- InZn₃Sr₄ [I4/mmm]: r2SCAN mean Bader charge (Sr) 1.25 e, mean Bader charge (Zn) -1.16 e, mean Bader charge (In) -1.52 e
- ZnCu₈Sc₃ [R3m]: r2SCAN field gradient Vzz (Zn) 0.32 ×10²¹ V/m², field gradient's asymmetry (Zn) 0.00, quadrupole coupling size (Zn) 0.947 MHz, highest NQR line (Zn) 0.284 MHz